r²SCAN predicts that Ca2IrGa2 [C2/m] has a ρλ product along the least favorable axis of 55.2 ×10⁻¹⁶ Ω m². r²SCAN+rVV10 gives orthorhombic Bi3Sb [Pmm2, No. 25] a ρλ product along the least favorable axis of 272 ×10⁻¹⁶ Ω m². r²SCAN gives tetragonal Pt5InGa [P4/mmm, No. 123] a ρλ product along the least favorable axis of 12.0 ×10⁻¹⁶ Ω m². r²SCAN gives tetragonal TiNbSn2Sb2 [P4mm, No. 99] a ρλ product along the least favorable axis of 96.7 ×10⁻¹⁶ Ω m².